Hf₄ZnP (#97); r2SCAN meta-GGA; interband ε2 (0.5 eV) 80; interband ε2 (0.75 eV) 39; interband ε2 (1 eV) 29; interband ε2 (1.25 eV) 26; interband ε2 (1.5 eV) 19; interband ε2 (2 eV) 14
PdPt₃B₂ (#6); r2SCAN meta-GGA; interband ε2 (0.5 eV) 16; interband ε2 (0.75 eV) 16; interband ε2 (1 eV) 12; interband ε2 (1.25 eV) 10; interband ε2 (1.5 eV) 12; interband ε2 (2 eV) 18
In₂Sn₇ (#162); r2SCAN meta-GGA; interband ε2 (3 eV) 8.3; interband ε2 (5 eV) 1.3
NiPtO₂ (#166); r2SCAN+U; interband ε2 (0.5 eV) 23; interband ε2 (0.75 eV) 16; interband ε2 (1 eV) 9.1; interband ε2 (1.25 eV) 6.8; interband ε2 (1.5 eV) 5.6; interband ε2 (2 eV) 5.4
Mn₂AuC (#166); r2SCAN meta-GGA; interband ε2 (3 eV) 11; interband ε2 (5 eV) 10
TmRh4B4 (P42/nmc); r2SCAN meta-GGA; interband ε2 (3 eV) 16; interband ε2 (5 eV) 8.3
LaZn5 (Cmmm); r2SCAN meta-GGA; interband ε2 (3 eV) 12; interband ε2 (5 eV) 5.6
NdAuSn (#186); r2SCAN meta-GGA; interband ε2 (0.5 eV) 2.6; interband ε2 (0.75 eV) 17; interband ε2 (1 eV) 16; interband ε2 (1.25 eV) 15; interband ε2 (1.5 eV) 20; interband ε2 (2 eV) 38
Fe₂Rh₅Cu (#139); r2SCAN meta-GGA; interband ε2 (0.5 eV) 130; interband ε2 (0.75 eV) 89; interband ε2 (1 eV) 62; interband ε2 (1.25 eV) 55; interband ε2 (1.5 eV) 45; interband ε2 (2 eV) 35
MoFeNiPt (I-4m2); r2SCAN meta-GGA; interband ε2 (3 eV) 29; interband ε2 (5 eV) 7.5
Sn₃Te₂Se (#71); r2SCAN+rVV10; interband ε2 (3 eV) 17; interband ε2 (5 eV) 2.6
CaPdIn₄ (#51); r2SCAN meta-GGA; interband ε2 (0.5 eV) 49; interband ε2 (0.75 eV) 36; interband ε2 (1 eV) 46; interband ε2 (1.25 eV) 56; interband ε2 (1.5 eV) 51; interband ε2 (2 eV) 27
LaPdSn₄ (#63); r2SCAN meta-GGA; interband ε2 (3 eV) 13; interband ε2 (5 eV) 5.9
Au2AgGe (Fm-3m); r2SCAN meta-GGA; interband ε2 (3 eV) 13; interband ε2 (5 eV) 6.9
Zr₄C₂Bi (#166); r2SCAN meta-GGA; interband ε2 (0.5 eV) 57; interband ε2 (0.75 eV) 49; interband ε2 (1 eV) 42; interband ε2 (1.25 eV) 34; interband ε2 (1.5 eV) 20; interband ε2 (2 eV) 14
GdI (R-3m); r2SCAN+rVV10; interband ε2 (3 eV) 4.6; interband ε2 (5 eV) 5.0